formula  symmetry  theory  result
Cr(BF₄)₂  C2/m, No. 12  r2SCAN with spin–orbit coupling  MCA constant 0.28 MJ/m³; magnetic anisotropy energy (MAE) 0.22 meV per magnetic atom
NaMnO₂  Pmmn, No. 59  r2SCAN with spin–orbit coupling  MCA constant 2.24 MJ/m³; magnetic anisotropy energy (MAE) 0.60 meV per magnetic atom
NbFe5Al4  P4/mmm  r2SCAN with spin–orbit coupling  MCA constant 0.66 MJ/m³; magnetic anisotropy energy (MAE) 0.11 meV per magnetic atom
Sr2CoO4  Cmce  r2SCAN with spin–orbit coupling  MCA constant 0.0044 MJ/m³; magnetic anisotropy energy (MAE) 0.0025 meV per magnetic atom; magnetic polarization J (spin only) 0.38 T
VIr₃Al₂  P4/mmm, No. 123  r2SCAN with spin–orbit coupling  MCA constant 0.59 MJ/m³; magnetic anisotropy energy (MAE) 0.30 meV per magnetic atom
ZrCo₂Al₅  I4/mmm, No. 139  r2SCAN with spin–orbit coupling  MCA constant -0.039 MJ/m³; magnetic anisotropy energy (MAE) -0.014 meV per magnetic atom; magnetic polarization J (spin only) 0.05 T
Zr₂FeNiIr₂Al₂  P4̄m2, No. 115  r2SCAN with spin–orbit coupling  MCA constant 1.72 MJ/m³; magnetic anisotropy energy (MAE) 1.3 meV per magnetic atom
InCrCl₆  C2, No. 5  r2SCAN with spin–orbit coupling  MCA constant 0.0070 MJ/m³; magnetic anisotropy energy (MAE) 0.0084 meV per magnetic atom